DFT results

r²SCAN+rVV10 predicts that monoclinic CuS2O8 in C2/m has a convex hull distance ΔE_hull of 146 meV per atom, an E_coh per atom of 4.00 eV atom⁻¹ and a density of 3.07 g/cm^3.
r2SCAN gives tetragonal ordered Rb0.25K0.75O2 in I4/mmm a convex hull distance ΔE_hull of 32 meV per atom, an E_coh per atom of 3.08 eV atom⁻¹ and a density of 2.40 g/cm^3.